Simulation summary

PBEsol predicts that a beryllium atom occupying an aluminum lattice site in Pt-Al compound Pt3Al (space group No. 221) (1 in 8) has a density of states within about 0.4 eV of the Fermi level of 0.613 states/eV per atom.